When CaMgZnAl (F-43m) (at 3 GPa) is calculated with HSE06, the calculated bandgap is 0.00 eV. We ran r²SCAN on AgAlCu2 (#59) and found that its interband part of Im ε(ω) at a photon energy of 0.5 eV is 59, its interband part of Im ε(ω) at a photon energy of 0.75 eV is 27, its interband part of Im ε(ω) at a photon energy of 1 eV is 21, its interband part of Im ε(ω) at a photon energy of 1.25 eV is 14, its interband part of Im ε(ω) at a photon energy of 1.5 eV is 10 and its interband part of Im ε(ω) at a photon energy of 2 eV is 4.3.